Calculated properties

compound  symmetry  method  result
Pu$_{3}$CrLi$_{4}$S$_{8}$  R$\bar{3}$m, No. 166  r2SCAN meta-GGA  minimum Cr–S interatomic distance 2.55 Å; minimum Li–S interatomic distance 2.68 Å; minimum Pu–S interatomic distance 2.75 Å
Pt$_{2}$RhSr$_{6}$  P$\bar{3}$1m, No. 162  r2SCAN meta-GGA  minimum Sr–Rh interatomic distance 3.01 Å; minimum Sr–Pt interatomic distance 3.02 Å
IrGdSi  Pnma, No. 62  r2SCAN meta-GGA  minimum Ir–Si interatomic distance 2.45 Å; minimum Gd–Ir interatomic distance 2.97 Å
La2Cu7Al12  P-3  r2SCAN meta-GGA  minimum Cu–Al interatomic distance 2.46 Å; minimum La–Cu interatomic distance 3.16 Å
AgK$_{2}$Sb$_{3}$O$_{9}$  Pn$\bar{3}$, No. 201  r2SCAN meta-GGA  minimum Sb–O interatomic distance 1.97 Å; minimum Ag–O interatomic distance 2.55 Å; minimum K–O interatomic distance 2.68 Å
Np$_{2}$UK$_{2}$Se$_{6}$  C2/m, No. 12  r2SCAN+rVV10  minimum U–Se interatomic distance 2.85 Å; minimum Np–Se interatomic distance 2.93 Å; minimum K–Se interatomic distance 3.31 Å
C$_{6}$H$_{10}$GdN$_{3}$O$_{11}$P$_{2}$  C2/c, No. 15  r2SCAN+rVV10  minimum O–H interatomic distance 0.98 Å; minimum C–H interatomic distance 1.09 Å; minimum O–N interatomic distance 1.23 Å; minimum C–O interatomic distance 1.24 Å; minimum C–N interatomic distance 1.33 Å; minimum P–O interatomic distance 1.50 Å
Ba3Au4Ga4  Immm  r2SCAN meta-GGA  minimum Au–Ga interatomic distance 2.61 Å; minimum Ba–Au interatomic distance 3.44 Å; minimum Ba–Ga interatomic distance 3.52 Å
Hg$_{2}$RaF$_{8}$  I422, No. 97  r2SCAN meta-GGA  minimum Hg–F interatomic distance 2.05 Å; minimum Ra–F interatomic distance 2.75 Å
Pd12In3Ge  P4/mmm  r2SCAN meta-GGA  minimum Pd–Ge interatomic distance 2.72 Å; closest Pd–Pd contact distance 2.72 Å; minimum Pd–In interatomic distance 2.81 Å
Pd$_{12}$VTi$_{3}$  P4/mmm, No. 123  r2SCAN meta-GGA  minimum Ti–Pd interatomic distance 2.71 Å; closest Pd–Pd contact distance 2.75 Å; minimum V–Pd interatomic distance 2.75 Å
FrSrB$_{3}$H$_{12}$  P2$_{1}$2$_{1}$2, No. 18  r2SCAN meta-GGA  minimum B–H interatomic distance 1.21 Å; minimum Sr–H interatomic distance 2.51 Å; minimum Fr–H interatomic distance 3.08 Å
In$_{4}$PdTi$_{5}$  P4/mmm, No. 123  r2SCAN meta-GGA  minimum Ti–Pd interatomic distance 2.77 Å; closest In–In contact distance 2.95 Å; closest Ti–Ti contact distance 2.95 Å
Ru$_{3}$Mn$_{3}$MgAs$_{4}$  P$\bar{6}$m2, No. 187  r2SCAN meta-GGA  minimum Ru–As interatomic distance 2.43 Å; minimum Mn–As interatomic distance 2.57 Å; minimum Mg–As interatomic distance 2.87 Å
InPt$_{6}$Ta  P4/mmm, No. 123  r2SCAN meta-GGA  closest Pt–Pt contact distance 2.76 Å; minimum Ta–Pt interatomic distance 2.76 Å; minimum Pt–In interatomic distance 2.82 Å
RbNa$_{2}$PuI$_{6}$  R3  r2SCAN+rVV10  minimum Pu–I interatomic distance 3.11 Å; minimum Na–I interatomic distance 3.14 Å; minimum Rb–I interatomic distance 3.51 Å